Computed values

We ran DFT (PBEsol) on Sr2OsO6 [P-3, no. 147] and found that its elastic modulus C44 is 21.14 GPa, its Poisson's ratio (Hill) is 0.324, its polycrystalline longitudinal sound velocity is 4.521 km s⁻¹, its transverse elastic wave velocity in the polycrystal is 2.305 km s⁻¹ and its θD from elastic constants is 332.0 K.
We ran r²SCAN+U on BaDyFe4O7 [P1, no. 1] and found that its C44 is 43.8 GPa, its C55 is 43.0 GPa, its C66 is 30.6 GPa, its C14 is 1.4 GPa, its C15 is 2.0 GPa and its C16 is -7.8 GPa.
We ran r²SCAN+rVV10 on C18H26 [P-1] and found that its conduction-band effective mass at 14° from the normal to the (001) plane is 0.92 m_0, its electron effective mass at 14° from the normal to the bc plane is 3.5 m_0 and its effective electron mass along a direction 17° from [010] is 7.6 m_0.
As measured, Ag on PbO has a Schottky barrier for electrons of 0.95 eV (300 K, n-type). When Ag(111) on PbO(001) (litharge structure) is calculated with r²SCAN+rVV10 with HSE06 band edges, the Ec − EF at the interface is 0.695 eV.
When Rh(111) in contact with LaGaO3(100) (orthorhombic perovskite structure) is calculated with r²SCAN+rVV10, the equilibrium interfacial distance d0 is 1.67 angstrom.
When AgNOF4 [P21/c] (compare: mixture) is calculated with RPBE against the same mixture relaxed again, the RPBE energy relative to the mixture of competing phases is -40 meV atom⁻¹.
We ran HSE06 hybrid DFT on NaBaNdSi3O9 [P2_12_12_1, no. 19] (remark: 4f levels left out) and found that its calculated minimum direct band gap is 6.63 eV.
We ran r2SCAN meta-GGA on ZnGeO3 [C2/c, no. 15] and found that its F_vib(50 K) is 70 meV atom⁻¹, its F_vib(100 K) is 68 meV atom⁻¹, its F_vib(200 K) is 59 meV atom⁻¹, its F_vib(298 K) is 43 meV atom⁻¹, its F_vib(600 K) is -43 meV atom⁻¹ and its F_vib(1000 K) is -211 meV atom⁻¹.
We ran DFT (PBEsol) on a neutral N-on-Cl antisite defect in BaN3Cl [P2_1/m, no. 11] (30-atom cell) and found that its cell spin magnetic moment is 2 Bohr magnetons and its maximum atom-resolved spin moment is 1.755 Bohr magnetons.
We ran r²SCAN+rVV10 on Ag2Bi2US6 [C2/m, no. 12] and found that its electron effective mass for density of states calculations is 1.9 m_0, its effective density of states at the conduction band edge at room temperature is 6.5e+19 cm^-3, its energy separation to the next conduction band of the same spin is 0.10 eV, its hole effective mass is 9.7 m_0, its valence band DOS mass is 10 m_0 and its hole effective density of states (Nv) at room temperature is 8.2e+20 cm^-3.
We ran r2SCAN meta-GGA on Mg6Co16Si7 [Fm-3m, no. 225] and found that its magnetization M is 0.00 μ_B/atom.
We ran N12 on VNi2Si2 [I4/mmm, no. 139] and found that its lowest optical-branch frequency at the BZ center (negative for an imaginary mode) is 162.6 1/cm.